formula	space group	case	theory	remark	result
La<sub>2</sub>Cu<sub>2</sub>Ga	Immm, orthorhombic	-	r²SCAN	-	elastic constant (C44) 16.1 GPa; elastic constant (C55) 20.4 GPa; elastic constant (C66) 30.7 GPa
YFe2AlC	Cmcm	-	r²SCAN	-	mean Bader charge (Y) 1.80 e; mean Bader charge (Fe) -0.65 e; mean Bader charge (Al) 1.04 e; mean Bader charge (C) -1.54 e
NaAgCa2Br6	R3	-	HSE	-	calculated least direct gap 4.65 eV; calculated band gap with spin-orbit coupling 4.60 eV
MoTa2VC2	Pm	-	GGA-PBEsol	-	bulk modulus 262 GPa
Rb<sub>2</sub>CuBrCl<sub>2</sub>I	Amm2, orthorhombic	-	PET-OMat-S (machine-learned potential)	not the ground state	formation energy -1.33 eV/atom
Sc<sub>2</sub>CuSe	Cmcm, orthorhombic	-	r²SCAN	-	unscreened plasma energy of free electrons 3.11 eV; least unscreened plasma energy over polarisations 1.83 eV; lowest plasmon 15.95 eV; plasmonic quality −ε1/ε2 at 633 nm 0.22; sunlight absorbed by an opaque piece 49 %; daylight through a 10 nm film 52 %
SrMgAgGe<sub>2</sub>	I-4m2, tetragonal	-	r²SCAN	-	mean Bader charge (Sr) 1.39 e; mean Bader charge (Mg) 1.54 e; mean Bader charge (Ag) -0.52 e; mean Bader charge (Ge) -1.20 e
Mg<sub>2</sub>In<sub>2</sub>Se<sub>4</sub>S	P-3m1, trigonal	-	r2SCAN+rVV10	-	hole mass (in the ab plane) 1.2 m_e
TaSe	R-3m, rhombohedral	-	r2SCAN+rVV10	-	barrier to sliding 1.56 meV/Å²; barrier to sliding, at the harder gap if there are two 1.56 meV/Å²
CsRh<sub>2</sub>F<sub>7</sub>	C2/c, monoclinic	-	r²SCAN	-	field gradient Vzz (Cs) -3.45 ×10²¹ V/m²; field gradient's asymmetry (Cs) 0.12; quadrupole coupling size (Cs) 0.286 MHz; highest NQR line (Cs) 0.061 MHz; field gradient Vzz (Rh) -8.44 ×10²¹ V/m²; field gradient's asymmetry (Rh) 0.20
BaPtInSn2	Imm2	+1.6% biaxial strain in the (001) plane, other dimensions held	PET-OMAD-S (machine-learned potential)	-	lowest optical phonon at the zone centre (negative if imaginary) 49.19 cm⁻¹
ScZrSnC	P6<sub>3</sub>mc, hexagonal	-	PBEsol+SOC	-	superconducting temperature at other mu star (0.10) 0.00 K; superconducting temperature at other mu star (0.16) 0.00 K
Cu2MgS2	P-3m1	-	r2SCAN shifted to the HSE06 gap	-	calculated onset above band gap 0.12 eV; onset of direct absorption at 10 per μm 3.23 eV; direct absorption at 589 nm 0.00 per μm; efficiency of an ideal solar cell 0.5 μm thick by direct absorption 15.7 %
SrRhGa<sub>6</sub>	P4/mmm, tetragonal	-	r²SCAN	-	colour CIELAB (L*) 81; colour CIELAB (a*) 3; colour CIELAB (b*) 5; colour CIELAB (C*) 5
Nb<sub>4</sub>GaC<sub>2</sub>	P6<sub>3</sub>/mmc, hexagonal	(10-11) surface plane	r²SCAN	-	work function 3.99 eV
HgInGaTe4	P212121	-	HSE06 with spin-orbit coupling	-	excess of the least direct gap over the band gap by HSE06 with spin-orbit coupling 0.00 eV; narrowing of HSE06's band gap by spin-orbit coupling 0.29 eV